Calculated properties

CrB-type yttrium monosilicide, -4.5% uniaxial strain along [010]; HSE; N(E) within ~0.2 eV of E_F 0.410 states/eV per atom; mean Fermi velocity ⟨v_F⟩ 5.506 10⁵ m/s; strain-induced change in total energy 30.33 meV atom⁻¹; uniaxial stress σ (positive in tension) -10.52 GPa
C1 Ca1 Ru1 (P4/nmm), at 1.5 GPa; r²SCAN; N(E) within ~0.2 eV of E_F 0.435 states/eV per atom
Ga2 Ti3 (P4/mbm); r²SCAN+SOC; N(E) within ~0.2 eV of E_F 1.168 states/eV per atom
Sc3CoIn2 (P4/mmm); TASK; N(E) within ~0.2 eV of E_F 0.341 states/eV per atom; spin polarisation of the electronic states near the Fermi level -15.45 %; largest local magnetic moment (spin contribution) 1.460 μB